DFT results

At the r2SCAN level, the RbVO$_2$(SeO$_4$)·3H$_2$O (100) surface in P2$_1$ (terminated by O (out of OSe), with H (out of OH), O (out of OH), O, Se (out of OSe) and H beneath) shows an E$_{surf}$ of 0.30 J/m2.
According to HSE06, a Cu interstitial defect in anatase (titanium(IV) oxide) (remark: further charges may be stable) has a (3+/2+) triple donor level above the valence band of 1.19 eV, a (3+/2+) triple donor level below the conduction band of 2.47 eV, a (2+/+) double donor level above the valence band of 3.08 eV and a (2+/+) double donor level below the conduction band of 0.59 eV.
At the HSE06 level, Cu$_2$PdSrSi in Imm2 shows a calculated E$_{gap}$ of 0.00 eV.
At the r2SCAN level, CuPtIrMg$_3$Y$_3$ in P$\bar{6}$ shows a principal EFG component V$_{zz}$ at the Cu site of 1.09 ×10²¹ V/m², a (V$_{xx}$ − V$_{yy}$)/V$_{zz}$ at the Cu site of 0.00, a modulus of the copper nuclear quadrupole coupling e²Qq/h of 5.78 MHz and a highest-frequency Cu NQR line of 2.89 MHz.
At the r2SCAN level, ordered RhSb$_{0.25}$As$_{0.75}$ in Pm (remark: metallic, and in good metals electrons carry most of the heat) shows a Pugh's ductility index (B/G) of 2.58, a longitudinal sound velocity of 5.03 km/s, a transverse speed of sound of 2.54 km/s, an average sound velocity of 2.85 km/s, a Debye characteristic temperature of 334 K and a minimum lattice thermal conductivity κ$_{min}$ of 0.87 W/m·K.
According to r2SCAN, Zn$_3$Rh$_2$Ti$_2$ in C2/m has a bulk modulus of 132 GPa.
At the r2SCAN+rVV10 with HSE06 band edges level, a Se vacancy defect in Tc$_3$Se$_4$I in P2$_1$/c (site 4e, (x, y, z) = (0.3, 0.6, 0.26), μ limit with the lowest defect E$_{form}$) shows a defect formation enthalpy with the Fermi energy at midgap of 1.77 eV.
At the r2SCAN+rVV10 level, Sc3I7Cl in Cm shows a μ_0M_s of 0.030 T and a DOS spin polarization at E$_F$ of 100 %.
At the r2SCAN+SOC level, Rb$_2$Te$_5$ in C2/m (remark: The undoped crystal's own electrons and holes change the coefficient by 10 μV/K or more up to 10¹⁸ per cm³ at 600 K and up to 10¹⁹ at 900 K, and the second set's often at heavier doping and lower temperature too. Those values, of which some even have their sign reversed, hang on the gap, and on giving electrons and holes the same relaxation time. r2SCAN usually makes a gap too narrow. HSE06 gives these bands a gap of 0.76 eV) shows an undoped Seebeck coefficient along the best-conducting direction at room temperature of -806 μV K⁻¹, an undoped Seebeck coefficient along the best-conducting direction at 600 K of -515 μV K⁻¹, an undoped Seebeck coefficient along the best-conducting direction at 900 K of -384 μV K⁻¹, a thermoelectric power of the undoped crystal along its second-best conducting axis at room temperature of 746 μV K⁻¹, a thermoelectric power of the undoped crystal along its second-best conducting axis at 600 K of 465 μV K⁻¹ and a thermoelectric power of the undoped crystal along its second-best conducting axis at 900 K of 366 μV K⁻¹.
At the r2SCAN+rVV10 level, hexagonal Hf(0001) grown on antifluorite Be$_2$C(111) (remark: this method failed a lab check: work of separation) shows an interfacial work of separation of 3.15 J/m2.
At the r2SCAN level, CsNbO3 in P21/c shows a Nb–O nearest-neighbor distance of 1.78 Å and a Cs–O nearest-neighbor distance of 2.93 Å.
At the r2SCAN level, alpha-zirconium disulfate shows a % change in a per 1% change in cell volume of 0.32, a relative change in lattice constant b (%) for a volume expansion of 1% of 0.28 and a percent change in lattice parameter c per 1% change in volume of 0.40.